First-principles data

LiGdRhSb [F-43m] by r²SCAN + spin-orbit coupling -> orbital moment μL of Rh with magnetisation parallel to [1 −1 1] 0.008 μ_B, orbital moment μL of Rh with magnetisation parallel to [110] 0.003 μ_B